Calculated properties

With r2SCAN+rVV10, we obtain for C2/m Sr2Ru3O10(10-1) on Cmcm CaAg(001) a work of interfacial separation of 3.35 J/m², a shortest distance across the interface of 2.09 Å and a V_CPD of 2.42 eV. With r²SCAN, we obtain for CaIrO6Pt (P-31c, no. 163) an average net Bader charge per Ca atom of 1.67 e, an average net Bader charge per Pt atom of 1.71 e, an average net Bader charge per Ir atom of 2.20 e and an average net Bader charge per O atom of -0.93 e. With r2SCAN+rVV10, we obtain for glassy Al29.8Sr6Zr4.4O59.7 (remark: a learned potential made the glass) an amorphous limit of thermal conductivity (Cahill–Pohl) at room temperature of 1.2 W/mK, a Cahill–Pohl κ_min(T → ∞) of 1.4 W/mK, a longitudinal sound velocity of 6.55 km s⁻¹ and a transverse elastic wave velocity of 3.52 km s⁻¹. Calculations on Br4H2Mn (P-1, no. 2) with HSE yield a calculated band gap of 4.23 eV.